Computed values

Within r2SCAN meta-GGA, okayamalite (Ca2SiB2O7) is found to have a cell volume (24 atoms) of 242.4 Å³. Within DFT (PBEsol), lead zirconium tin oxide (Pb2ZrSnO6) (I4mm, no. 107) is found to have a unit cell volume (Z = 2) of 280.2 Å³. Within r2SCAN meta-GGA, calcium titanium nitride (CaTi4N5) (R-3m, no. 166) is found to have a unit-cell volume (hexagonal axes, 30 atoms) of 306.6 Å³. CuMnTeO6 (P4_2nm, no. 102) was studied in r2SCAN meta-GGA, where its unit cell volume (Z = 2) equals 185.9 Å³.